First-principles data

r2SCAN gives NaYbMo2O8 (space group I-4, tetragonal) a field gradient Vzz (Na) of -0.36 ×10²¹ V/m², a field gradient's asymmetry (Na) of 0.00, a quadrupole coupling size (Na) of 0.909 MHz and a highest NQR line (Na) of 0.455 MHz.
r2SCAN gives NiRu3Rh2 (space group P-1) a field gradient Vzz (Ni) of -0.62 ×10²¹ V/m², a field gradient's asymmetry (Ni) of 0.25, a quadrupole coupling size (Ni) of 2.43 MHz and a highest NQR line (Ni) of 1.23 MHz.
r2SCAN gives CaCo4Sn12 (space group Im-3, cubic) a field gradient Vzz (Ca) of -0.03 ×10²¹ V/m², a field gradient Vzz (Co) of 5.29 ×10²¹ V/m², a field gradient's asymmetry (Co) of 0.44, a quadrupole coupling size (Co) of 53.7 MHz, a highest NQR line (Co) of 11.3 MHz and a field gradient Vzz (Sn) of -22.0 ×10²¹ V/m².
r²SCAN+rVV10 predicts that TlCaAcCl6 (space group P-31c, trigonal) has a field gradient Vzz (Tl) of 2.96 ×10²¹ V/m², a field gradient's asymmetry (Tl) of 0.00, a field gradient Vzz (Ca) of 0.33 ×10²¹ V/m², a field gradient's asymmetry (Ca) of 0.00, a quadrupole coupling size (Ca) of 0.328 MHz and a highest NQR line (Ca) of 0.070 MHz.
r2SCAN gives WH (space group P63/mmc, hexagonal) a field gradient Vzz (W) of -6.00 ×10²¹ V/m², a field gradient's asymmetry (W) of 0.00 and a field gradient Vzz (H) of -0.02 ×10²¹ V/m².
r²SCAN+rVV10 gives GeSeBr (space group C2/m, monoclinic) a field gradient Vzz (Br) of 54.5 ×10²¹ V/m², a field gradient's asymmetry (Br) of 0.06, a quadrupole coupling size (Br) of 407 MHz and a highest NQR line (Br) of 204 MHz.
r2SCAN gives TaCrB2 (space group Amm2, orthorhombic) a field gradient Vzz (Ta) of 3.96 ×10²¹ V/m², a field gradient's asymmetry (Ta) of 0.07, a quadrupole coupling size (Ta) of 304 MHz, a highest NQR line (Ta) of 65.0 MHz, a field gradient Vzz (Cr) of -2.35 ×10²¹ V/m² and a field gradient's asymmetry (Cr) of 0.49.
r2SCAN predicts that AmPO4 (space group P21/c) has a field gradient Vzz (P) of -0.88 ×10²¹ V/m² and a field gradient's asymmetry (P) of 0.42.
r²SCAN+rVV10 gives Fr2AgGaCl6 (space group Fm-3m, cubic) a field gradient Vzz (Fr) of 0.00 ×10²¹ V/m², a field gradient Vzz (Ag) of 0.00 ×10²¹ V/m², a field gradient Vzz (Ga) of 0.00 ×10²¹ V/m², a field gradient Vzz (Cl) of 16.5 ×10²¹ V/m², a field gradient's asymmetry (Cl) of 0.00 and a quadrupole coupling size (Cl) of 32.6 MHz.
r2SCAN predicts that Ti5TaRh4 (space group P4/mmm, tetragonal) has a field gradient Vzz (Ta) of 28.1 ×10²¹ V/m², a field gradient's asymmetry (Ta) of 0.00, a quadrupole coupling size (Ta) of 2151 MHz and a highest NQR line (Ta) of 461 MHz.
r2SCAN gives Ti2ZnGa3 (space group Cmmm, orthorhombic) a field gradient Vzz (Ti) of 2.22 ×10²¹ V/m², a field gradient's asymmetry (Ti) of 0.52, a quadrupole coupling size (Ti) of 13.3 MHz, a highest NQR line (Ti) of 2.77 MHz, a field gradient Vzz (Zn) of 4.10 ×10²¹ V/m² and a field gradient's asymmetry (Zn) of 0.27.
r2SCAN predicts that La2CdO4 (space group C2/m, monoclinic) has a field gradient Vzz (Cd) of -25.7 ×10²¹ V/m² and a field gradient's asymmetry (Cd) of 0.16.
r²SCAN+U+rVV10 predicts that CsBe2VCl8 (space group R-3) has a field gradient Vzz (Cs) of 8.12 ×10²¹ V/m², a field gradient's asymmetry (Cs) of 0.00, a quadrupole coupling size (Cs) of 0.674 MHz, a highest NQR line (Cs) of 0.144 MHz, a field gradient Vzz (Be) of -0.33 ×10²¹ V/m² and a field gradient's asymmetry (Be) of 0.00.
r²SCAN+rVV10 gives NaAg2AuCl8 (space group P2/m, monoclinic) a field gradient Vzz (Na) of 1.31 ×10²¹ V/m², a field gradient's asymmetry (Na) of 0.64, a quadrupole coupling size (Na) of 3.29 MHz and a highest NQR line (Na) of 1.75 MHz.
r2SCAN gives NiAu6Zn2 (space group C2/m, monoclinic) a field gradient Vzz (Ni) of -1.63 ×10²¹ V/m², a field gradient's asymmetry (Ni) of 0.63, a quadrupole coupling size (Ni) of 6.37 MHz, a highest NQR line (Ni) of 3.39 MHz, a field gradient Vzz (Zn) of -0.44 ×10²¹ V/m² and a field gradient's asymmetry (Zn) of 0.68.
r²SCAN+rVV10 predicts that NaTlZnI4 (space group P21/m) has a field gradient Vzz (Na) of 0.40 ×10²¹ V/m², a field gradient's asymmetry (Na) of 1, a quadrupole coupling size (Na) of 0.996 MHz, a highest NQR line (Na) of 0.575 MHz, a field gradient Vzz (Tl) of -6.22 ×10²¹ V/m² and a field gradient's asymmetry (Tl) of 0.10.